Computed values

HSE06 with spin–orbit coupling run on alpha-BaO8P2Sn, conduction electrons finished: thermopower S with 1e+18 carriers/cm³ at 900 K = -588 μV K⁻¹, thermopower S with 1e+19 carriers/cm³ at 900 K = -391 μV K⁻¹, thermopower S with 1e+20 carriers/cm³ at 900 K = -205 μV K⁻¹, thermopower S with 1e+21 carriers/cm³ at 900 K = -82 μV K⁻¹